Computed values

Formula; Symmetry; Case; Functional; Result
chalcopyrite zinc germanium phosphide; I4̄2d; XPS Ge 3d5/2 signal; HSE06 hybrid DFT; binding energy from the valence band top 29.31 eV
In6S7; P21/m; In 3d5/2 core level; HSE06 hybrid DFT; binding energy from the valence band top 441.92 eV
orthorhombic lanthanum titanium trioxide; Pnma; XPS Ti 2p3/2 signal; r²SCAN+U; binding energy from the valence band top 456.74 eV
orthorhombic molybdenum trioxide (MoO₃); Cmcm; XPS Mo 3d5/2 signal; HSE06 hybrid DFT; binding energy from the valence band top 229.17 eV
olivine-type calcium orthogermanate; -; XPS O 1s signal, reference: IrO2, in space group 136; r2SCAN meta-GGA; "binding energy from the valence band top 528.09 eV; binding energy shift -1.91 eV; initial state part of the shift -4.04 eV; screening part of the shift 2.13 eV"
orthorhombic lanthanum yttrium oxide; Pnma; XPS O 1s signal, reference: IrO2, in space group 136; r2SCAN meta-GGA; "binding energy from the valence band top 527.28 eV; binding energy shift -2.72 eV; initial state part of the shift -4.15 eV; screening part of the shift 1.44 eV"
rhombohedral RbTmO₂; R3̄m; XPS O 1s signal; HSE06 hybrid DFT; binding energy from the valence band top 525.98 eV
trigonal Bi₄As₂Se₃; P3̄m1; XPS As 3d signal, reference: arsenic, in space group 166; r2SCAN meta-GGA; "binding energy from the valence band top 39.95 eV; binding energy shift -1.75 eV; initial state part of the shift -1.57 eV; screening part of the shift -0.19 eV"
monoclinic ordered Sb₂Se₁.₅S₁.₅; P2₁/m; XPS S 2p signal, reference: 2H-TaS2, in space group 194; r2SCAN meta-GGA; "binding energy from the valence band top 160.78 eV; binding energy shift -0.03 eV; initial state part of the shift 0.00 eV; screening part of the shift -0.03 eV"
BaCu3InS4; Ama2; Ba 3d core level, reference: barium, in space group 229; r2SCAN meta-GGA; "binding energy from the valence band top 780.03 eV; binding energy shift -0.47 eV; initial state part of the shift -1.76 eV; screening part of the shift 1.29 eV"